First-principles data

At the r²SCAN level, CuHfHgNaO₄ (space group #13) shows a unit-cell volume of 235.0 Å³ and a number of formula units Z of 2.

At the PBE+D3(BJ) level, LuS₂Se₂Ta (space group #6) shows a conventional cell volume (6 atoms) of 135.7 Å³ and a volume per atom of 22.62 Å³.

According to PET-MAD-S 1.6+D3(BJ) (machine-learned potential), 21R-silicon carbide (space group #160) has a unit-cell volume (hexagonal axes) of 430.1 Å³ and a number of atoms in the cell of 42.

At the MACE-MPA-0 (machine-learned potential) level, NbS₅Ta (space group #74) shows a volume of the conventional unit cell of 699.6 Å³ and a number of atoms in the cell of 28.

According to r²SCAN+D3(BJ), MoSe₄Zr (space group #8) has a unit cell volume (Z = 4) of 543.2 Å³.

According to r²SCAN, Al₁₂AuY₄ (space group #229) has a unit cell volume (Z = 2) of 648.0 Å³.

According to r²SCAN0, O₉Sc₄Sr₃ (space group #146) has a unit-cell volume (hexagonal axes, Z = 3) of 649.4 Å³.

At the r²SCAN level, rock salt chromium nitride shows a unit cell volume of 71.04 Å³, a number of formula units Z of 4 and a volume per atom of 8.880 Å³.